crystal	symmetry	functional	result
AlGa2LaN4	No. 152	r²SCAN	shear modulus G 99 GPa; Young's modulus 249 GPa
Al6MgAs4Se4	No. 121	r2SCAN+rVV10	shear modulus G 31 GPa; Young's modulus 77 GPa
ZrZnCa2S5	No. 36	r²SCAN	shear modulus G 28.9 GPa; Young's modulus 71.1 GPa; Poisson's ratio 0.23; ρ 3.41 g/cm3; inverse volume compressibility 40.1 GPa; universal anisotropic index 0.92
TaWCr4	F-43m	r²SCAN	shear modulus G 76.9 GPa; Young's modulus 211 GPa; Poisson's ratio 0.37; ρ 11.9 g/cm3; inverse volume compressibility 276 GPa; universal anisotropic index 0.58